| Compound | Space group | Theory | Result |
|---|---|---|---|
| Hf4NiIr3 | I4/mmm, tetragonal | r2SCAN | real part of the dielectric function at 633 nm -2.7; Im(ε) at 633 nm 13 |
| CaYZn3 | Cmcm, orthorhombic | r2SCAN | volume per atom 22 Å^3/atom |